{"compound": "C17H14N2O", "space_group": "P-1", "method": "r2SCAN+rVV10", "elastic constant (C45) [GPa]": -0.1, "elastic constant (C46) [GPa]": 1.1, "elastic constant (C56) [GPa]": -1.4}
{"compound": "Cu2 Mg1 Si1 Te4", "space_group": "I-42m", "method": "PET-OMat-S (machine-learned potential)", "elastic constant C44 [GPa]": 28.21, "Poisson's ratio (Hill average)": 0.321, "longitudinal speed of sound in a polycrystal [km/s]": 3.831, "transverse speed of sound in a polycrystal [km/s]": 1.968, "elastic Debye temperature [K]": 215.2}
{"compound": "C12H12Cl12", "space_group": "P-1", "method": "optPBE-vdW", "hole mass (harmonic mean over directions) [m_e]": 3.501}
{"compound": "MnC10O2N8H8", "space_group": "P-1", "method": "r2SCAN+rVV10", "remark": "without LO-TO splitting", "highest zone-center phonon frequency [cm⁻¹]": 3209}
{"compound": "Ag1 Cu6 In1", "space_group": "P-6m2", "method": "PET-OMat-S (machine-learned potential)", "bulk modulus [GPa]": 119}
{"compound": "Ag6 Ba2 Sr1", "space_group": "P6/mmm", "method": "DFT-r2SCAN", "unscreened plasma energy of free electrons [eV]": 4.09, "least unscreened plasma energy over polarisations [eV]": 3.31, "lowest plasmon [eV]": 4.20, "width of clear window above plasmon [eV]": 0.00, "plasmonic quality −ε1/ε2 at 633 nm": 0.63, "sunlight absorbed by an opaque piece [%]": 40}
{"compound": "alpha-TcCl3", "method": "r2SCAN+rVV10", "largest spin moment within a sphere [μB]": 0.87}
{"compound": "Ga1 Mg2 Pt5", "space_group": "Pbam", "system": "neutral vacant Ga site, Ga-rich", "method": "DFT-r2SCAN", "unrelaxed formation energy [eV]": 3.55, "change of net moment [μB]": 0.0}
{"compound": "La1 Mg1 Mn1 O6 Sn1", "space_group": "Pc", "method": "r2SCAN+U", "electron mass (along b) [m_e]": 1.2, "electron mass (at 6° from a) [m_e]": 3.5, "electron mass (at 6° from the normal to the ab plane) [m_e]": 7.2}
{"compound": "BaSrS2O8", "space_group": "P-3m1", "system": "N substituting for O (1-fold site), 1 in 24", "method": "rMS-RPBEl", "net spin moment of the cell [μB]": 1, "largest spin moment on one atom [μB]": 0.526}
{"compound": "Ge1 S2", "space_group": "I-42d", "system": "temperature: 300", "method": "DFT-PBEsol", "lattice thermal conductivity in its best direction at 300 K by the Boltzmann equation in PBEsol [W/(m K)]": 5.98, "mean lattice thermal conductivity with one isotope of each element at 300 K by the Boltzmann equation in PBEsol [W/(m K)]": 4.95, "share of the heat-carrying phonons' scattering that is by four-phonon collisions at 300 K by the Boltzmann equation in PBEsol [%]": 15.9, "free path beyond which half of the heat is carried at 300 K by the Boltzmann equation in PBEsol [nm]": 25.6, "lattice thermal conductivity along a at 300 K by the Boltzmann equation in PBEsol [W/(m K)]": 4.26, "lattice thermal conductivity along b at 300 K by the Boltzmann equation in PBEsol [W/(m K)]": 4.26}
{"compound": "Hf1 Mn1 Pt6", "space_group": "Fm-3m", "method": "DFT-r2SCAN", "density [g/cm³]": 18.69, "energy above competing phases [meV/atom]": 18, "cohesive energy [eV/atom]": 6.29, "states at Fermi level [per eV per atom]": 0.65}
{"compound": "Ca2 O3 Zn1", "space_group": "Immm", "method": "DFT-r2SCAN", "remark": "has imaginary modes", "most imaginary phonon frequency [cm-1]": -127, "highest phonon frequency [cm-1]": 593, "highest longitudinal phonon frequency at gamma [cm-1]": 593}
{"compound": "I2 O3 Zr2", "space_group": "C2/m", "method": "DFT-r2SCAN", "net magnetic moment [μB per atom]": 0.00}
{"compound": "Cu1 Ge1 P1 S1", "space_group": "R3m", "method": "HSE06+D3", "calculated least direct gap [eV]": 0.90, "calculated band gap with spin-orbit coupling [eV]": 0.66, "density [g/cm³]": 4.55, "energy above competing phases [meV/atom]": -14}
{"compound": "Ge1 Se2", "space_group": "C222_1", "system": "on the lattice of SiSe2", "method": "DFT-r2SCAN", "lowest optical phonon at the zone centre (negative if imaginary) [cm⁻¹]": -46.95, "mean electronic relative permittivity": 7.409, "long-wavelength refractive index (mean over directions)": 2.722, "experimental value": "unstrained Ge1 Se2 (phase not stated): refractive index 2.83 (at 589 nm, middle principal value)"}